At the evGW0@r2SCAN level, Ag4 Ge2 S4 Se1 Te1 (Cm) shows a calculated band gap Eg of 1.39 eV.
According to DD-RSH-CAM, the point defect In_Bi in Bi3 In1 Mo2 O12 (C2/c) (site 4e at 0 0.16 0.25) has a charge-state transition level (4+/3+) referenced to the VBM of 1.06 eV, a charge-state transition level (4+/3+) under the CBM of 3.66 eV, a charge-state transition level (0/1-) referenced to the VBM of 3.58 eV, a charge-state transition level (0/1-) under the CBM of 1.13 eV, a charge-state transition level (1-/2-) referenced to the VBM of 3.90 eV and a charge-state transition level (1-/2-) under the CBM of 0.81 eV.